Calculated properties

Ir4Cu (R-3m, No. 166) by r²SCAN => cell volume V (hexagonal axes) 206.5 Å³, number of formula units Z 3
Ag6Ni6MnO14 (R-3, No. 148) by PBE+U => conventional cell volume (hexagonal axes) 910.4 Å³, number of atoms in the cell 81, volume per atom 11.24 Å³